Calculated properties

KAcCuO3 in C2/m
functional: DFT-r2SCAN
unit cell volume (24 atoms): 391.2 Å³

tetragonal ZnAs2O4 in #135
functional: DFT-HSE06
unit cell volume (Z = 4): 406.8 Å³

trigonal Zr7Sn16TcO48 in #162
functional: DFT-r2SCAN
conventional cell volume (Z = 1): 873.4 Å³

AgAsS in Pnma
functional: DFT-r2SCAN
volume of the unit cell: 281.3 Å³
number of atoms in the cell: 12

AlGaSe5 in I-4
functional: DFT (LDA)
conventional cell volume (Z = 2): 326.9 Å³

orthorhombic YSc4GaN6 in #65
functional: PET-MAD-S 1.6 (machine-learned potential)
cell volume V: 280.3 Å³
number of atoms in the cell: 24

monoclinic Zr3Nb2C4 in #12
functional: DFT-PBEsol
cell volume V (Z = 2): 240.4 Å³

tetragonal NaInTe2 in #140
functional: DFT (LDA)
volume of the unit cell: 471.8 Å³
number of atoms in the cell: 16
volume per atom: 29.49 Å³

C4H6O2S2 in P-1
functional: r2SCAN+rVV10
unit-cell volume: 289.8 Å³
number of atoms in the cell: 28

orthorhombic GdHfTaO6 in #33
functional: DFT-HSE06
unit-cell volume: 457.2 Å³
number of atoms in the cell: 36

Y3GaS6 in Cmc21
functional: MACE-MPA-0 (machine-learned potential)
volume of the conventional unit cell (40 atoms): 925.8 Å³

Ca2Au2Cu3 in C2/m
functional: PET-MAD-S 1.6 (machine-learned potential)
cell volume (Z = 2): 263.5 Å³
volume per atom: 18.82 Å³

triclinic Ti9O17 in #2
functional: DFT-PBEsol
unit cell volume (Z = 2): 540.1 Å³

orthorhombic CaPtOF2 in #25
functional: DFT-r2SCAN
unit cell volume (80 atoms): 1074 Å³

ScInS2 in R-3m
functional: DFT-r2SCAN
unit cell volume (hexagonal axes): 272.6 Å³
number of atoms in the cell: 12

monoclinic YAu in #11
functional: DFT-HSE06
unit cell volume: 95.66 Å³
number of formula units Z: 2
volume per atom: 23.92 Å³

orthorhombic La2NiCu3 in #25
functional: DFT-r2SCAN
cell volume V (6 atoms): 121.3 Å³

WPt2 in Immm
functional: OFR2
cell volume V: 90.23 Å³
number of formula units Z: 2

L10 NbIr
functional: DFT-PBE
unit cell volume: 32.12 Å³
number of atoms in the cell: 2

tetragonal MgGa in #123
functional: DFT-r2SCAN
unit-cell volume: 36.78 Å³
number of formula units Z: 1

rhombohedral Mg5S4Te in #166
functional: DFT-PBEsol
unit cell volume (hexagonal axes): 568.1 Å³
number of formula units Z: 3
volume per atom: 18.94 Å³

trigonal CsGeBiCl6 in #149
functional: mBEEF
unit cell volume: 326.6 Å³
number of formula units Z: 1

tetragonal ordered Ta0.25Nb0.75 in #129
functional: DFT (LDA)
conventional cell volume (8 atoms): 137.5 Å³

tetragonal YCuIn5 in #123
functional: SevenNet-l3i5 (machine-learned potential)
unit-cell volume (7 atoms): 167.5 Å³